Calculated properties

| formula | space group | case | method | result |
|---|---|---|---|---|
| CoMnO4 | I41md | - | DFT-r2SCAN | net magnetic moment μ 0.17 μ_B/atom |
| C3 N6 Y2 | C2/m, #12 | - | HISS | lowest Γ-point phonon frequency excluding acoustic modes (imaginary reported as negative) 113.3 1/cm |
| Ag2 Ga2 Zn3 | C2/m, #12 | - | DFT-r2SCAN | dNN(Zn–Zn) 2.65 angstrom; nearest-neighbour Ag–Ga distance 2.68 angstrom |
| Al1 Ir1 Ru1 Zr1 | F-43m, #216 | - | DFT-r2SCAN | heat of formation -0.97 eV per atom |
| Nb2SeS | Pmm2 | 4 + 4 superlattice | SOGGA | volume per atom 16.0 Å³ per atom |
| Pd5 Pt1 | C2/m, #12 | (100) surface plane, 6.7 Å film | DFT-PBEsol | surface formation energy 1.75 J/m2 |
| NaAg(NO2)2 | Fdd2 | - | DFT-r2SCAN | NLO coefficient d_powder 5.55 pm/V; d_max for E(2ω) ∥ E(ω) 9.05 pm/V; Miller coefficient 0.921 pm/V |
| Tl3RuO7 | Pbam | - | DFT-r2SCAN | volume per atom 13.2 Å³ per atom |